DFT results

compound  symmetry  functional  net moment [μB/formula unit]
MnSe₄Y₂  Fd3̄m  r2SCAN+rVV10  0.00
CrEuN₃  Pm3̄m  PBE  5.99
ClIn₅S₂  I4/mcm  r2SCAN+rVV10  0.00
Bi₂O₆S  C2/c  r2SCAN  0.00